HSE06 hybrid DFT predicts that La₃MgAlSe₇ (P6₃) has a calculated bandgap energy of 2.89 eV.

HSE06 hybrid DFT gives Ba3Ta4O12 (Im-3m) a calculated bandgap energy of 0.00 eV.

SCAN+rVV10 gives Al₆PAs₂Sb₃ (P3m1) a calculated bandgap energy of 0.66 eV.

HSE06 hybrid DFT gives RbTl₂MoCl₈ (P2/m) a calculated bandgap energy of 0.62 eV.

HSE06 hybrid DFT predicts that HgFe₂S₂ (I4/mmm) has a calculated bandgap energy of 1.29 eV.

HSE06+D3(BJ) predicts that ZrSn₂Se₆ (C2/m) (on the lattice of ZrSn2S6) (remark: doubtful) has a calculated bandgap energy of 0.20 eV.

TASK gives RbMgN3O6 (R3) a calculated bandgap energy of 3.46 eV.

r2SCAN meta-GGA predicts that Ni₃RuB₂ (C2/m) has a calculated bandgap energy of 0.00 eV.

OFR2 predicts that Mg₄Ag₃ (I4/mmm) has a calculated bandgap energy of 0.00 eV.

r2SCAN meta-GGA predicts that Ga2O3 (Pnma) (remark: doubtful: the cells may differ in a second way, such as a distortion that only some of them made, so their differences needn't come from the stated change) has a calculated bandgap energy of 2.17 eV. Experiment gives Ga2O3 (monoclinic, C2/m) a band gap of 4.9 eV.

r²SCAN+rVV10 predicts that Ag₂O₃ (Fdd2) has a calculated bandgap energy of 0.70 eV.

HSE06 hybrid DFT predicts that Li₂CrPaSe₄ (P2/m) has a calculated bandgap energy of 0.90 eV.

HSE06 hybrid DFT gives BaSrPdSi (R3m) a calculated bandgap energy of 0.00 eV.

HSE06 hybrid DFT predicts that TlCuOsCl₆ (C2) has a calculated bandgap energy of 0.88 eV.

HSE06+D3 predicts that zinc-blende GaP (F-43m) has a calculated bandgap energy of 2.22 eV. Experiment gives it a band gap of 2.26 eV (cubic, 300 K).

HSE06+D3(BJ) predicts that ZrSPo (Pnma) has a calculated bandgap energy of 0.00 eV.